Within HSE06 hybrid DFT, AgCuZnSnTe4 [I-4] is found to have a free path beyond which half of the heat is carried at 300 K by the Boltzmann equation in HSE06 of 116.6 nm and a share of the heat-carrying phonons' scattering that is by four-phonon collisions at 300 K by the Boltzmann equation in HSE06 of 18.8 %.